First-principles data

Task: estimate the r2SCAN result for SrAlC2 [R-3m].
Answer: cell volume (hexagonal axes, 24 atoms) 379.4 Å³

Task: estimate the r2SCAN result for TaScCa2O6 [P4/mmm].
Answer: cell volume 129.3 Å³, number of formula units Z 1 and volume per atom 12.94 Å³

Q: What does r2SCAN+U give for CrNiCsF6 [Imma]?
A: The cell volume (Z = 4) is 546.5 Å³.

Task: estimate the r2SCAN result for GaPt3Sc4 [R-3m].
Answer: cell volume (hexagonal axes, Z = 3) 432.2 Å³

Task: estimate the r2SCAN result for Fe4MnSb12 [Im-3].
Answer: cell volume (34 atoms) 774.2 Å³

Q: What does PBEsol give for Sn2CdPb3S6 [Amm2]?
A: The cell volume is 582.3 Å³, the number of formula units Z is 2 and the volume per atom is 24.26 Å³.

Task: estimate the PBEsol result for Rh2Ru3Sc6 [Immm].
Answer: cell volume 380.0 Å³ and number of formula units Z 2

Task: estimate the r2SCAN+rVV10 result for SrBaNI [R-3m].
Answer: cell volume (hexagonal axes, Z = 6) 691.7 Å³ and volume per atom 28.82 Å³